We ran DD-r2SCANH with spin-orbit coupling on rhombohedral MgPdF$_{6}$ (R$\bar{3}$) and found that its DD-r2SCANH minimum direct gap minus fundamental gap is 0.00 eV.
We ran DD-r2SCANH with spin-orbit coupling on palmierite-type Ba3Nb2O8 (R-3m) and found that its DD-r2SCANH minimum direct gap minus fundamental gap is 0.08 eV.
We ran DD-r2SCANH with spin-orbit coupling on tetragonal ordered Ge$_{0.75}$Si$_{0.25}$ (I$\bar{4}$2d) and found that its DD-r2SCANH minimum direct gap minus fundamental gap is 0.16 eV.
When monoclinic Mg$_{2}$Si$_{2}$AsP$_{3}$ (C2) is calculated with DD-r2SCANH with spin-orbit coupling, the DD-r2SCANH minimum direct gap minus fundamental gap is 0.00 eV.
We ran DD-r2SCANH with spin-orbit coupling on orthorhombic Y$_{3}$AlO$_{6}$ (Cmc2$_{1}$) and found that its DD-r2SCANH minimum direct gap minus fundamental gap is 0.13 eV.
We ran DD-r2SCANH with spin-orbit coupling on rhombohedral Sr$_{7}$Sn(BO$_{3}$)$_{6}$ (R$\bar{3}$) and found that its DD-r2SCANH minimum direct gap minus fundamental gap is 0.07 eV.
We ran DD-r2SCANH with spin-orbit coupling on monoclinic InAlTe$_{3}$ (Cc) and found that its DD-r2SCANH minimum direct gap minus fundamental gap is 0.29 eV.